First-principles data

crystal	symmetry	theory	result
monoclinic FeNi3Cu4	C2/m	r2SCAN meta-GGA	Fe 3d contribution to N(EF) in states per eV per Fe atom 0.60; Ni 3d contribution to N(EF) in states per eV per Ni atom 0.80; Cu 3d contribution to N(EF) in states per eV per Cu atom 0.12
Ca2Au3Zn4Ge	P-4m2	r2SCAN meta-GGA	Ca 3d contribution to N(EF) in states per eV per Ca atom 0.50; Au 5d contribution to N(EF) in states per eV per Au atom 0.063; Zn 3d contribution to N(EF) in states per eV per Zn atom 0.007; Ge 4s contribution to N(EF) in states per eV per Ge atom 0.041; Ge 4p contribution to N(EF) in states per eV per Ge atom 0.44
orthorhombic Sc3Hf3FeTe2	Amm2	r2SCAN meta-GGA	Sc 3d contribution to N(EF) in states per eV per Sc atom 0.86; Hf 5d contribution to N(EF) in states per eV per Hf atom 0.81; Fe 3d contribution to N(EF) in states per eV per Fe atom 0.71; Te 5s contribution to N(EF) in states per eV per Te atom 0.004; Te 5p contribution to N(EF) in states per eV per Te atom 0.054
ZrPt2Ag	I4/mmm	r2SCAN meta-GGA	Zr 4d contribution to N(EF) in states per eV per Zr atom 0.69; Pt 5d contribution to N(EF) in states per eV per Pt atom 0.11; Ag 4d contribution to N(EF) in states per eV per Ag atom 0.058
orthorhombic BaPdTlPb	Cmc2_1	r2SCAN meta-GGA	Ba 5d contribution to N(EF) in states per eV per Ba atom 0.36; Pd 4d contribution to N(EF) in states per eV per Pd atom 0.23; Tl 6s contribution to N(EF) in states per eV per Tl atom 0.076; Tl 6p contribution to N(EF) in states per eV per Tl atom 0.40; Pb 6s contribution to N(EF) in states per eV per Pb atom 0.049; Pb 6p contribution to N(EF) in states per eV per Pb atom 0.60
rhombohedral ScMg2Zn9	R-3m	r2SCAN meta-GGA	Sc 3d contribution to N(EF) in states per eV per Sc atom 1.30; Zn 3d contribution to N(EF) in states per eV per Zn atom 0.009
cubic Fe2In2O7	Fd-3m	r²SCAN+U	Fe 3d contribution to N(EF) in states per eV per Fe atom 0.18; In 5s contribution to N(EF) in states per eV per In atom 0.00; In 5p contribution to N(EF) in states per eV per In atom 0.007; O 2p contribution to N(EF) in states per eV per O atom 0.18
tetragonal SrIn2Ga	P4/nmm	r2SCAN meta-GGA	Sr 4d contribution to N(EF) in states per eV per Sr atom 0.34; In 5s contribution to N(EF) in states per eV per In atom 0.11; In 5p contribution to N(EF) in states per eV per In atom 0.31; Ga 4s contribution to N(EF) in states per eV per Ga atom 0.069; Ga 4p contribution to N(EF) in states per eV per Ga atom 0.20
hexagonal Ir3Zn4	P6_3/m	r2SCAN meta-GGA	Ir 5d contribution to N(EF) in states per eV per Ir atom 0.69; Zn 3d contribution to N(EF) in states per eV per Zn atom 0.019
tetragonal Mg3Rh2Cu	P4/mmm	r2SCAN meta-GGA	Rh 4d contribution to N(EF) in states per eV per Rh atom 0.39; Cu 3d contribution to N(EF) in states per eV per Cu atom 0.042
orthorhombic Ni4InSb	Cmcm	r2SCAN meta-GGA	Ni 3d contribution to N(EF) in states per eV per Ni atom 0.59; In 5s contribution to N(EF) in states per eV per In atom 0.029; In 5p contribution to N(EF) in states per eV per In atom 0.34; Sb 5s contribution to N(EF) in states per eV per Sb atom 0.060; Sb 5p contribution to N(EF) in states per eV per Sb atom 0.23
orthorhombic Mg5In3	Cmmm	r2SCAN meta-GGA	In 5s contribution to N(EF) in states per eV per In atom 0.085; In 5p contribution to N(EF) in states per eV per In atom 0.53
W3Te4	R-3	r²SCAN+rVV10	W 5d contribution to N(EF) in states per eV per W atom 0.41; Te 5s contribution to N(EF) in states per eV per Te atom 0.010; Te 5p contribution to N(EF) in states per eV per Te atom 0.24
trigonal MgZn2Sb2	P-3m1	r2SCAN meta-GGA	Zn 3d contribution to N(EF) in states per eV per Zn atom 0.005; Sb 5s contribution to N(EF) in states per eV per Sb atom 0.010; Sb 5p contribution to N(EF) in states per eV per Sb atom 0.17
tetragonal Sc5Mg2Pd2Ag	P4/mbm	r2SCAN meta-GGA	Sc 3d contribution to N(EF) in states per eV per Sc atom 0.84; Pd 4d contribution to N(EF) in states per eV per Pd atom 0.052; Ag 4d contribution to N(EF) in states per eV per Ag atom 0.046
orthorhombic Zr4C2P	Cmcm	r2SCAN meta-GGA	Zr 4d contribution to N(EF) in states per eV per Zr atom 0.45; C 2p contribution to N(EF) in states per eV per C atom 0.068; P 3p contribution to N(EF) in states per eV per P atom 0.034
monoclinic Hf2ZrNi3PdAs4	Pm	r2SCAN meta-GGA	Hf 5d contribution to N(EF) in states per eV per Hf atom 0.17; Zr 4d contribution to N(EF) in states per eV per Zr atom 0.25; Ni 3d contribution to N(EF) in states per eV per Ni atom 0.15; Pd 4d contribution to N(EF) in states per eV per Pd atom 0.057; As 4s contribution to N(EF) in states per eV per As atom 0.005; As 4p contribution to N(EF) in states per eV per As atom 0.062
orthorhombic VRh2Zn	Pmmm	r2SCAN meta-GGA	V 3d contribution to N(EF) in states per eV per V atom 0.78; Rh 4d contribution to N(EF) in states per eV per Rh atom 0.41; Zn 3d contribution to N(EF) in states per eV per Zn atom 0.006
Yb2ScSbO6	P21/c	r2SCAN meta-GGA	Yb 5d contribution to N(EF) in states per eV per Yb atom 0.006; Yb 4f contribution to N(EF) in states per eV per Yb atom 2.11; Sc 3d contribution to N(EF) in states per eV per Sc atom 0.033; Sb 5s contribution to N(EF) in states per eV per Sb atom 0.028; Sb 5p contribution to N(EF) in states per eV per Sb atom 0.002; O 2p contribution to N(EF) in states per eV per O atom 0.010
RuIrPdPt	P4mm	r2SCAN meta-GGA	Ru 4d contribution to N(EF) in states per eV per Ru atom 1.05; Ir 5d contribution to N(EF) in states per eV per Ir atom 0.82; Pd 4d contribution to N(EF) in states per eV per Pd atom 0.83; Pt 5d contribution to N(EF) in states per eV per Pt atom 0.57
Cu3Au4Zn2	C2/m	r2SCAN meta-GGA	Cu 3d contribution to N(EF) in states per eV per Cu atom 0.084; Au 5d contribution to N(EF) in states per eV per Au atom 0.061; Zn 3d contribution to N(EF) in states per eV per Zn atom 0.005
rhombohedral TlBa7(BO3)6	R-3	r2SCAN meta-GGA	Tl 6s contribution to N(EF) in states per eV per Tl atom 0.003; Tl 6p contribution to N(EF) in states per eV per Tl atom 0.012; Ba 5d contribution to N(EF) in states per eV per Ba atom 0.042; B 2p contribution to N(EF) in states per eV per B atom 0.003; O 2p contribution to N(EF) in states per eV per O atom 0.61
tetragonal SmCuSb2	P4/nmm	r2SCAN meta-GGA	Sm 5d contribution to N(EF) in states per eV per Sm atom 0.25; Cu 3d contribution to N(EF) in states per eV per Cu atom 0.10; Sb 5s contribution to N(EF) in states per eV per Sb atom 0.027; Sb 5p contribution to N(EF) in states per eV per Sb atom 0.35
tetragonal V2CrPd9	P4/mmm	r2SCAN meta-GGA	V 3d contribution to N(EF) in states per eV per V atom 1.65; Cr 3d contribution to N(EF) in states per eV per Cr atom 0.90; Pd 4d contribution to N(EF) in states per eV per Pd atom 0.57